- orthorhombic Sr4CoNbO8 in Cmmm, No. 65: r2SCAN+U formation energy relative to the convex hull 0.0 meV/atom, crystal density 5.57 g/cm³
- monoclinic Tl6AtBr5 in C2/m, No. 12: r2SCAN+rVV10 formation energy relative to the convex hull 36 meV/atom, crystal density 6.85 g/cm³, spin-orbit-corrected formation energy per atom -0.763 eV/atom
- orthorhombic C6H4Ag2N8 in Pna2_1, No. 33: r2SCAN+rVV10 formation energy relative to the convex hull 359 meV/atom, cohesion energy 4.78 eV/atom, crystal density 3.06 g/cm³
- orthorhombic Gd2LuSbO7 in Imma, No. 74: DFT-r2SCAN formation energy relative to the convex hull 8 meV/atom, cohesion energy 6.33 eV/atom, crystal density 8.14 g/cm³, spin-orbit-corrected formation energy per atom -3.158 eV/atom
- cubic Rb6OSI2 in Fm-3m, No. 225: r2SCAN+rVV10 formation energy relative to the convex hull 61 meV/atom, cohesion energy 2.74 eV/atom, crystal density 3.38 g/cm³, spin-orbit-corrected formation energy per atom -1.349 eV/atom
- trigonal KPbNiF6 in P312, No. 149: r2SCAN+U formation energy relative to the convex hull 118 meV/atom, crystal density 4.45 g/cm³, spin-orbit-corrected formation energy per atom -2.367 eV/atom
- monoclinic Rb2Cu2HfSe4 in C2/m, No. 12: r2SCAN+rVV10 formation energy relative to the convex hull 0.0 meV/atom, cohesion energy 4.19 eV/atom, crystal density 6.10 g/cm³, spin-orbit-corrected formation energy per atom -1.139 eV/atom
- triclinic PrMoO4Br in P-1, No. 2: DFT-r2SCAN (remark: 4f levels left out) formation energy relative to the convex hull 9 meV/atom, crystal density 4.66 g/cm³
- triclinic C10H12N2O3S in P-1, No. 2: r2SCAN+rVV10 formation energy relative to the convex hull 331 meV/atom, cohesion energy 4.64 eV/atom, crystal density 1.52 g/cm³
- Pb3Cu2I8 in C2/m: r2SCAN+rVV10 formation energy relative to the convex hull 35 meV/atom, cohesion energy 2.78 eV/atom, crystal density 5.90 g/cm³, spin-orbit-corrected formation energy per atom -0.468 eV/atom
- cubic Cs2NaErF6 in Fm-3m, No. 225: DFT-r2SCAN (remark: 4f levels left out) formation energy relative to the convex hull 0.0 meV/atom, crystal density 5.22 g/cm³
- monoclinic C4HN7O3 in P2_1/c, No. 14: r2SCAN+rVV10 formation energy relative to the convex hull 774 meV/atom, cohesion energy 4.73 eV/atom, crystal density 1.80 g/cm³